First-principles data

Task: estimate the r2SCAN+rVV10 result for C8H8N2OS (space group P-1).
Answer: field gradient Vzz (O) 17.4 ×10²¹ V/m², field gradient's asymmetry (O) 0.88, quadrupole coupling size (O) 10.8 MHz, highest NQR line (O) 2.90 MHz, field gradient Vzz (S) 21.7 ×10²¹ V/m² and field gradient's asymmetry (S) 0.38